First-principles data

We ran r2SCAN+rVV10 on the zirconium iridium boride ZrIr$_3$B$_4$ in P6$_3$/m and found that its highest plasma frequency is 4.04 eV and its ratio of the highest to the middle plasma frequency is 1.6.